Computed values

With r2SCAN, we obtain for tetragonal BaSrTiO₄ (space group P4/nmm) a cell volume V (14 atoms) of 202.4 Å³.

With PBEsol, we obtain for tetragonal ZnHg₄Se₅ (space group I4̄m2) a volume of the conventional unit cell of 548.7 Å³, a number of formula units Z of 2 and a volume per atom of 27.44 Å³.

With r2SCAN, we obtain for orthorhombic ScPb₂NbO₆ (space group Amm2) a volume of the unit cell (Z = 2) of 280.0 Å³.

With LDA, we obtain for hexagonal Pt₂SnSi₂ (space group P6₃/mmc) a volume of the unit cell of 171.6 Å³ and a number of atoms in the cell of 10.

Calculations on β-manganese pyrovanadate (space group C2/m) with PET-OMat-S (machine-learned potential) yield a volume of the unit cell of 293.1 Å³ and a number of formula units Z of 2.

Calculations on monoclinic La₅TlSeS₃ (space group Cm) with r2SCAN yield a unit-cell volume of 562.3 Å³ and a number of atoms in the cell of 20.

Calculations on NiSnO3 (space group R-3) with SevenNet-l3i5 (machine-learned potential) yield a unit-cell volume (hexagonal axes, 30 atoms) of 347.1 Å³.

With vdW-DF2, we obtain for orthorhombic Ga₃InP₃Sb (space group Amm2) a unit cell volume (16 atoms) of 428.8 Å³.

Calculations on orthorhombic OsIn₂ (space group Fddd) with PET-OMAD-S (machine-learned potential) yield a cell volume V of 433.7 Å³, a number of formula units Z of 8 and a volume per atom of 18.07 Å³.

With r2SCAN+rVV10, we obtain for triclinic C₂₀H₁₄N₂ (space group P1̄) a volume of the conventional unit cell (36 atoms) of 352.4 Å³.

Calculations on Zr6AlGa2N3 (space group C2/m) with WC yield a volume of the conventional unit cell (Z = 2) of 383.8 Å³.

With r2SCAN+rVV10, we obtain for monoclinic Na₂NpSnSe₄ (space group P2/m) a unit cell volume (8 atoms) of 209.0 Å³.